formula & symmetry & theory & result \\
\hline
Cu₂ScO₄ & No. 15 & r2SCAN & u_rms(O) along a at 298 K 0.075 Å; rms vibrational amplitude of O in the b direction at 298 K 0.067 Å; root-mean-square displacement of oxygen along the c axis at 298 K 0.074 Å \\
BiTiRuO₆ & No. 149 & r2SCAN & root-mean-square displacement of oxygen along the c axis at 298 K 0.090 Å; rms displacement of O perpendicular to c at 298 K 0.084 Å \\
CuPt₂S₄ & No. 10 & r2SCAN & u_rms(Cu) along a at 298 K 0.102 Å; rms vibrational amplitude of Cu in the b direction at 298 K 0.093 Å; root-mean-square displacement of copper along the c axis at 298 K 0.115 Å; u_rms(Pt) along a at 298 K 0.065 Å; rms vibrational amplitude of Pt in the b direction at 298 K 0.062 Å; root-mean-square displacement of platinum along the c axis at 298 K 0.066 Å \\
TmWO₄Cl & No. 2 & r2SCAN & u_rms(O) along a at 298 K 0.114 Å; rms vibrational amplitude of O in the b direction at 298 K 0.109 Å; root-mean-square displacement of oxygen along the c axis at 298 K 0.119 Å; u_rms(Cl) along a at 298 K 0.117 Å; rms vibrational amplitude of Cl in the b direction at 298 K 0.124 Å; root-mean-square displacement of chlorine along the c axis at 298 K 0.105 Å \\
BaMn₂(PO₄)₂ & No. 148 & r2SCAN+U & root-mean-square displacement of barium along the c axis at 298 K 0.100 Å; rms displacement of Ba perpendicular to c at 298 K 0.098 Å; root-mean-square displacement of manganese along the c axis at 298 K 0.103 Å; rms displacement of Mn perpendicular to c at 298 K 0.077 Å; root-mean-square displacement of phosphorus along the c axis at 298 K 0.081 Å; rms displacement of P perpendicular to c at 298 K 0.066 Å \\
Sr2MgRhO6 & I4/m & r2SCAN & root-mean-square displacement of oxygen along the c axis at 298 K 0.099 Å; rms displacement of O perpendicular to c at 298 K 0.097 Å \\
Sr3CuFe2O8 & Pmm2 & r2SCAN+U & u_rms(Fe) along a at 298 K 0.057 Å; rms vibrational amplitude of Fe in the b direction at 298 K 0.068 Å; root-mean-square displacement of iron along the c axis at 298 K 0.057 Å; u_rms(O) along a at 298 K 0.089 Å; rms vibrational amplitude of O in the b direction at 298 K 0.094 Å; root-mean-square displacement of oxygen along the c axis at 298 K 0.114 Å \\
PrSc3(BO3)4 & C2/c & r2SCAN & u_rms(Pr) along a at 298 K 0.085 Å; rms vibrational amplitude of Pr in the b direction at 298 K 0.082 Å; root-mean-square displacement of praseodymium along the c axis at 298 K 0.083 Å; u_rms(Sc) along a at 298 K 0.072 Å; rms vibrational amplitude of Sc in the b direction at 298 K 0.067 Å; root-mean-square displacement of scandium along the c axis at 298 K 0.072 Å \\
GdSF (gadolinium fluorosulfide) & No. 129 & r2SCAN & root-mean-square displacement of gadolinium along the c axis at 298 K 0.076 Å; rms displacement of Gd perpendicular to c at 298 K 0.068 Å; root-mean-square displacement of sulfur along the c axis at 298 K 0.078 Å; rms displacement of S perpendicular to c at 298 K 0.075 Å; root-mean-square displacement of fluorine along the c axis at 298 K 0.086 Å; rms displacement of F perpendicular to c at 298 K 0.091 Å \\
Ba5Er8Zn4O21 & I4/m & r2SCAN & root-mean-square displacement of oxygen along the c axis at 298 K 0.081 Å; rms displacement of O perpendicular to c at 298 K 0.082 Å \\
Ba₃CaRhO₆ & No. 167 & r2SCAN & root-mean-square displacement of oxygen along the c axis at 298 K 0.082 Å; rms displacement of O perpendicular to c at 298 K 0.089 Å \\
MnCrVSe₄ & No. 8 & r2SCAN & u_rms(V) along a at 298 K 0.093 Å; rms vibrational amplitude of V in the b direction at 298 K 0.099 Å; root-mean-square displacement of vanadium along the c axis at 298 K 0.086 Å; u_rms(Se) along a at 298 K 0.091 Å; rms vibrational amplitude of Se in the b direction at 298 K 0.090 Å; root-mean-square displacement of selenium along the c axis at 298 K 0.087 Å \\
Ba₂NbN₃ & No. 15 & r2SCAN & u_rms(N) along a at 298 K 0.116 Å; rms vibrational amplitude of N in the b direction at 298 K 0.110 Å; root-mean-square displacement of nitrogen along the c axis at 298 K 0.102 Å \\
Y3NiAl3Ge2 & P-62m & r2SCAN & root-mean-square displacement of yttrium along the c axis at 298 K 0.072 Å; rms displacement of Y perpendicular to c at 298 K 0.073 Å; root-mean-square displacement of nickel along the c axis at 298 K 0.077 Å; rms displacement of Ni perpendicular to c at 298 K 0.090 Å; root-mean-square displacement of aluminum along the c axis at 298 K 0.083 Å; rms displacement of Al perpendicular to c at 298 K 0.083 Å \\
CuPtRhS₄ & No. 74 & r2SCAN & u_rms(Rh) along a at 298 K 0.060 Å; rms vibrational amplitude of Rh in the b direction at 298 K 0.062 Å; root-mean-square displacement of rhodium along the c axis at 298 K 0.063 Å; u_rms(S) along a at 298 K 0.071 Å; rms vibrational amplitude of S in the b direction at 298 K 0.070 Å; root-mean-square displacement of sulfur along the c axis at 298 K 0.072 Å \\
wurtzite boron phosphide & - & r2SCAN & root-mean-square displacement of boron along the c axis at 298 K 0.060 Å; rms displacement of B perpendicular to c at 298 K 0.060 Å; root-mean-square displacement of phosphorus along the c axis at 298 K 0.051 Å; rms displacement of P perpendicular to c at 298 K 0.052 Å \\
Ca4Bi2O & I4/mmm & r2SCAN+rVV10 & root-mean-square displacement of calcium along the c axis at 298 K 0.127 Å; rms displacement of Ca perpendicular to c at 298 K 0.099 Å; root-mean-square displacement of bismuth along the c axis at 298 K 0.092 Å; rms displacement of Bi perpendicular to c at 298 K 0.098 Å; root-mean-square displacement of oxygen along the c axis at 298 K 0.271 Å; rms displacement of O perpendicular to c at 298 K 0.082 Å \\
MgZn₂S₃ & No. 44 & r2SCAN & u_rms(S) along a at 298 K 0.096 Å; rms vibrational amplitude of S in the b direction at 298 K 0.095 Å; root-mean-square displacement of sulfur along the c axis at 298 K 0.095 Å \\
BaLa₂ZnS₅ & No. 140 & r2SCAN & root-mean-square displacement of sulfur along the c axis at 298 K 0.101 Å; rms displacement of S perpendicular to c at 298 K 0.106 Å \\
SrMg₂WN₄ & No. 31 & r2SCAN & u_rms(Sr) along a at 298 K 0.077 Å; rms vibrational amplitude of Sr in the b direction at 298 K 0.104 Å; root-mean-square displacement of strontium along the c axis at 298 K 0.086 Å; u_rms(Mg) along a at 298 K 0.081 Å; rms vibrational amplitude of Mg in the b direction at 298 K 0.081 Å; root-mean-square displacement of magnesium along the c axis at 298 K 0.082 Å \\
Cs2PbO2 & P-1 & r2SCAN+rVV10 & u_rms(O) along a at 298 K 0.133 Å; rms vibrational amplitude of O in the b direction at 298 K 0.156 Å; root-mean-square displacement of oxygen along the c axis at 298 K 0.150 Å \\
LaB₂O₄Cl & No. 2 & r2SCAN & u_rms(O) along a at 298 K 0.078 Å; rms vibrational amplitude of O in the b direction at 298 K 0.077 Å; root-mean-square displacement of oxygen along the c axis at 298 K 0.128 Å; u_rms(Cl) along a at 298 K 0.141 Å; rms vibrational amplitude of Cl in the b direction at 298 K 0.109 Å; root-mean-square displacement of chlorine along the c axis at 298 K 0.099 Å \\
AgCuIn₂Se₄ & No. 82 & r2SCAN+rVV10 & root-mean-square displacement of selenium along the c axis at 298 K 0.125 Å; rms displacement of Se perpendicular to c at 298 K 0.120 Å \\
CsBaVS4 & Pnma & r2SCAN+rVV10 & u_rms(V) along a at 298 K 0.119 Å; rms vibrational amplitude of V in the b direction at 298 K 0.106 Å; root-mean-square displacement of vanadium along the c axis at 298 K 0.110 Å; u_rms(S) along a at 298 K 0.145 Å; rms vibrational amplitude of S in the b direction at 298 K 0.138 Å; root-mean-square displacement of sulfur along the c axis at 298 K 0.136 Å \\